LaTeSe2O (P4/nmm); GGA-PBEsol; unit cell volume (10 atoms): 231.1 Å³
CaHgBr$_2$ (R$\bar{3}$m); HSE; unit cell volume (hexagonal axes, 12 atoms): 561.8 Å³
LaCdIn (P63mc); r²SCAN; unit cell volume (6 atoms): 168.8 Å³
CuMoBr$_6$ (R$\bar{3}$); r2SCAN+U+rVV10; unit cell volume (hexagonal axes): 602.6 Å³; number of atoms in the cell: 24